Computed values

W₂LuCsO₈ [P2/c, #13], at 300 K; r2SCAN; κph ∥ a: 0.66 W m-1 K-1; κph ∥ b: 2.0 W m-1 K-1; lattice thermal conductivity κl in the c direction: 3.1 W m-1 K-1
BiCa₂Ba₂SbO [I4mm, #107], at 300 K; r2SCAN+rVV10; κph ∥ a: 3.4 W m-1 K-1; κph ∥ b: 3.4 W m-1 K-1; lattice thermal conductivity κl in the c direction: 1.3 W m-1 K-1
In₂FeBiO₆ [R3, #146], at 600 K; r2SCAN+U; κph ∥ a: 2.4 W m-1 K-1; κph ∥ b: 2.4 W m-1 K-1; lattice thermal conductivity κl in the c direction: 2.2 W m-1 K-1
CdBeGe₂P₄ [I4̄, #82], at 300 K; r2SCAN; κph: 20 W m-1 K-1; κ_lat without phonon-isotope scattering: 22 W m-1 K-1; lattice thermal conductivity of a polycrystal with 100 nm grains: 6.1 W m-1 K-1; lattice contribution to the thermal diffusivity: 11 mm²/s; CV/V: 1.77 MJ/(m³ K); Cv-weighted anharmonic phonon linewidth as % of frequency: 0.48
Cr₂MnZnO₆ [R3, #146], at 600 K; r2SCAN+U; κph: 5.9 W m-1 K-1; κ_lat without phonon-isotope scattering: 5.9 W m-1 K-1; lattice thermal conductivity of a polycrystal with 100 nm grains: 4.1 W m-1 K-1; lattice contribution to the thermal diffusivity: 1.5 mm²/s; CV/V: 3.89 MJ/(m³ K); Cv-weighted anharmonic phonon linewidth as % of frequency: 2.1
SrCuScS3 [Cmcm], at 600 K; r2SCAN; κph: 1.4 W m-1 K-1; κ_lat without phonon-isotope scattering: 1.4 W m-1 K-1; lattice thermal conductivity of a polycrystal with 100 nm grains: 1.2 W m-1 K-1; lattice contribution to the thermal diffusivity: 0.71 mm²/s; CV/V: 2.02 MJ/(m³ K); Cv-weighted anharmonic phonon linewidth as % of frequency: 5.8
MoCu₂Se₄ [I4̄2m, #121], at 300 K; r2SCAN+rVV10; κph: 4.9 W m-1 K-1; κ_lat without phonon-isotope scattering: 5.1 W m-1 K-1; lattice thermal conductivity of a polycrystal with 100 nm grains: 3.2 W m-1 K-1; lattice contribution to the thermal diffusivity: 3.0 mm²/s; CV/V: 1.67 MJ/(m³ K); Cv-weighted anharmonic phonon linewidth as % of frequency: 1.1
CrSbSe3 [P21/m], at 300 K; r2SCAN+rVV10; κph: 5.0 W m-1 K-1; κ_lat without phonon-isotope scattering: 5.1 W m-1 K-1; lattice thermal conductivity of a polycrystal with 100 nm grains: 2.9 W m-1 K-1; lattice contribution to the thermal diffusivity: 3.1 mm²/s; CV/V: 1.63 MJ/(m³ K); Cv-weighted anharmonic phonon linewidth as % of frequency: 1.1
MnTlCl₃ [Pnma, #62], at 300 K; r2SCAN+U+rVV10; κph: 0.73 W m-1 K-1; κ_lat without phonon-isotope scattering: 0.73 W m-1 K-1; lattice thermal conductivity of a polycrystal with 100 nm grains: 0.61 W m-1 K-1; lattice contribution to the thermal diffusivity: 0.45 mm²/s; CV/V: 1.61 MJ/(m³ K); Cv-weighted anharmonic phonon linewidth as % of frequency: 6.6
RbGdO2 [R-3m], at 600 K; r2SCAN; κph: 3.1 W m-1 K-1; κ_lat without phonon-isotope scattering: 3.1 W m-1 K-1; lattice thermal conductivity of a polycrystal with 100 nm grains: 2.7 W m-1 K-1; lattice contribution to the thermal diffusivity: 1.4 mm²/s; CV/V: 2.27 MJ/(m³ K); Cv-weighted anharmonic phonon linewidth as % of frequency: 4.8
CuIn5Se8 [P-42m], at 300 K; r2SCAN+rVV10; κph: 3.2 W m-1 K-1; κ_lat without phonon-isotope scattering: 3.3 W m-1 K-1; lattice thermal conductivity of a polycrystal with 100 nm grains: 2.0 W m-1 K-1; lattice contribution to the thermal diffusivity: 2.3 mm²/s; CV/V: 1.44 MJ/(m³ K); Cv-weighted anharmonic phonon linewidth as % of frequency: 1.4
FeMn₂Ge₅ [P4̄n2, #118], at 600 K; r2SCAN (remark: metallic, and in good metals electrons carry most of the heat; the lattice part leaves out scattering by electrons, so may be too high); κph: 1.3 W m-1 K-1; κ_lat without phonon-isotope scattering: 1.3 W m-1 K-1; lattice thermal conductivity of a polycrystal with 100 nm grains: 1.2 W m-1 K-1; lattice contribution to the thermal diffusivity: 0.45 mm²/s; CV/V: 2.81 MJ/(m³ K); Cv-weighted anharmonic phonon linewidth as % of frequency: 4.8
GaF3 [R-3c], at 600 K; r2SCAN; κph: 5.6 W m-1 K-1; κ_lat without phonon-isotope scattering: 5.6 W m-1 K-1; lattice thermal conductivity of a polycrystal with 100 nm grains: 4.7 W m-1 K-1; lattice contribution to the thermal diffusivity: 1.7 mm²/s; CV/V: 3.39 MJ/(m³ K); Cv-weighted anharmonic phonon linewidth as % of frequency: 4.4
YGe3 [Cmcm], at 300 K; r2SCAN (remark: metallic, and in good metals electrons carry most of the heat; the lattice part leaves out scattering by electrons, so may be too high); κph: 2.0 W m-1 K-1; κ_lat without phonon-isotope scattering: 2.0 W m-1 K-1; lattice thermal conductivity of a polycrystal with 100 nm grains: 1.6 W m-1 K-1; lattice contribution to the thermal diffusivity: 1.0 mm²/s; CV/V: 1.92 MJ/(m³ K); Cv-weighted anharmonic phonon linewidth as % of frequency: 3.6
omeiite (OsAs2) [Pnnm], at 300 K; r2SCAN; κph ∥ a: 28 W m-1 K-1; κph ∥ b: 30 W m-1 K-1; lattice thermal conductivity κl in the c direction: 31 W m-1 K-1
Li₂SiO₃ [Cmc2₁, #36], at 300 K; r2SCAN; κph: 13 W m-1 K-1; κ_lat without phonon-isotope scattering: 13 W m-1 K-1; lattice thermal conductivity of a polycrystal with 100 nm grains: 8.4 W m-1 K-1; lattice contribution to the thermal diffusivity: 4.8 mm²/s; CV/V: 2.77 MJ/(m³ K); Cv-weighted anharmonic phonon linewidth as % of frequency: 1.4
Tm(OH)2Cl [Pnma], at 300 K; r2SCAN+rVV10; κph ∥ b: 9.1 W m-1 K-1; lattice thermal conductivity κl in the c direction: 5.2 W m-1 K-1
BiCa₄AsO [I4mm, #107], at 300 K; r2SCAN; κph: 2.9 W m-1 K-1; κ_lat without phonon-isotope scattering: 2.9 W m-1 K-1; lattice thermal conductivity of a polycrystal with 100 nm grains: 2.0 W m-1 K-1; lattice contribution to the thermal diffusivity: 1.9 mm²/s; CV/V: 1.55 MJ/(m³ K); Cv-weighted anharmonic phonon linewidth as % of frequency: 2.2
LaBN₂ [P1̄, #2], at 300 K; r2SCAN; κph ∥ a: 3.8 W m-1 K-1; κph ∥ b: 3.3 W m-1 K-1; lattice thermal conductivity κl in the c direction: 4.3 W m-1 K-1
TaFeBa₄O₈ [Cmmm, #65], at 600 K; r2SCAN+U; κph: 2.3 W m-1 K-1; κ_lat without phonon-isotope scattering: 2.3 W m-1 K-1; lattice thermal conductivity of a polycrystal with 100 nm grains: 1.9 W m-1 K-1; lattice contribution to the thermal diffusivity: 0.94 mm²/s; CV/V: 2.50 MJ/(m³ K); Cv-weighted anharmonic phonon linewidth as % of frequency: 6.0
KBaB5O9 [P21/c], at 300 K; r2SCAN; κph: 1.5 W m-1 K-1; κ_lat without phonon-isotope scattering: 1.6 W m-1 K-1; lattice thermal conductivity of a polycrystal with 100 nm grains: 1.4 W m-1 K-1; lattice contribution to the thermal diffusivity: 0.83 mm²/s; CV/V: 1.86 MJ/(m³ K); Cv-weighted anharmonic phonon linewidth as % of frequency: 2.7
ZnSrO₂ [Pnma, #62], at 300 K; r2SCAN; κph: 5.2 W m-1 K-1; κ_lat without phonon-isotope scattering: 5.3 W m-1 K-1; lattice thermal conductivity of a polycrystal with 100 nm grains: 3.9 W m-1 K-1; lattice contribution to the thermal diffusivity: 2.0 mm²/s; CV/V: 2.56 MJ/(m³ K); Cv-weighted anharmonic phonon linewidth as % of frequency: 2.7
RhAsP [P2₁/c, #14], at 600 K; r2SCAN; κph ∥ a: 16 W m-1 K-1; κph ∥ b: 18 W m-1 K-1; lattice thermal conductivity κl in the c direction: 17 W m-1 K-1
MgTiTeO6 [P-31c], at 600 K; r2SCAN; κph: 3.6 W m-1 K-1; κ_lat without phonon-isotope scattering: 3.6 W m-1 K-1; lattice thermal conductivity of a polycrystal with 100 nm grains: 2.9 W m-1 K-1; lattice contribution to the thermal diffusivity: 1.1 mm²/s; CV/V: 3.38 MJ/(m³ K); Cv-weighted anharmonic phonon linewidth as % of frequency: 4.9
ordered CaSe₀.₂₅S₀.₇₅ [P2/c, #13], at 300 K; r2SCAN; κph: 9.0 W m-1 K-1; κ_lat without phonon-isotope scattering: 9.3 W m-1 K-1; lattice thermal conductivity of a polycrystal with 100 nm grains: 5.3 W m-1 K-1; lattice contribution to the thermal diffusivity: 5.6 mm²/s; CV/V: 1.62 MJ/(m³ K); Cv-weighted anharmonic phonon linewidth as % of frequency: 0.76
CuYSrS₃ [Pnma, #62], at 300 K; r2SCAN; κph ∥ a: 1.8 W m-1 K-1; κph ∥ b: 3.9 W m-1 K-1; lattice thermal conductivity κl in the c direction: 1.7 W m-1 K-1
Ni₄ZnO₅ [C2/m, #12], at 600 K; r2SCAN+U; κph: 8.7 W m-1 K-1; κ_lat without phonon-isotope scattering: 8.7 W m-1 K-1; lattice thermal conductivity of a polycrystal with 100 nm grains: 5.7 W m-1 K-1; lattice contribution to the thermal diffusivity: 2.0 mm²/s; CV/V: 4.24 MJ/(m³ K); Cv-weighted anharmonic phonon linewidth as % of frequency: 5.2
Cr2HfS4 [C2/m], at 300 K; r2SCAN (remark: metallic, and in good metals electrons carry most of the heat; the lattice part leaves out scattering by electrons, so may be too high); κph ∥ a: 3.0 W m-1 K-1; κph ∥ b: 3.6 W m-1 K-1; lattice thermal conductivity κl in the c direction: 2.5 W m-1 K-1
MoLa₃O₇ [P2₁2₁2₁, #19], at 300 K; r2SCAN+U; κph ∥ a: 1.6 W m-1 K-1; κph ∥ b: 2.4 W m-1 K-1; lattice thermal conductivity κl in the c direction: 1.8 W m-1 K-1
IrTiSrO₆ [P312, #149], at 600 K; r2SCAN; κph: 2.0 W m-1 K-1; κ_lat without phonon-isotope scattering: 2.0 W m-1 K-1; lattice thermal conductivity of a polycrystal with 100 nm grains: 1.7 W m-1 K-1; lattice contribution to the thermal diffusivity: 0.70 mm²/s; CV/V: 2.79 MJ/(m³ K); Cv-weighted anharmonic phonon linewidth as % of frequency: 7.7
Zn₂Ge₂As₃P [C2, #5], at 600 K; r2SCAN; κph: 8.7 W m-1 K-1; κ_lat without phonon-isotope scattering: 8.8 W m-1 K-1; lattice thermal conductivity of a polycrystal with 100 nm grains: 4.5 W m-1 K-1; lattice contribution to the thermal diffusivity: 4.7 mm²/s; CV/V: 1.86 MJ/(m³ K); Cv-weighted anharmonic phonon linewidth as % of frequency: 1.9